DFT results

- PdSnS in #29, neutral S_Pd defect, 24-atom host supercell, chemical potentials taken from the elemental phases: vdW-DF-cx (remark: doubtful: it includes the strain energy of another functional's geometry) formation energy 0.94 eV
- α-Fe2O3 in #167, neutral Va_Fe defect, in the iron-rich limit: r2SCAN+U formation energy 7.17 eV
- BaSn2Ge2 in #139, neutral Ge_Sn defect, 25-atom host supercell, chemical potentials taken from the elemental phases: rev-vdW-DF2 (remark: doubtful: it includes the strain energy of another functional's geometry) formation energy -0.03 eV
- La2PtZn3Ga4 in P-4m2, neutral Ga vacancy (site 2 of 3), 40-atom cell, from the pure elements: DFT-PBEsol formation energy 1.66 eV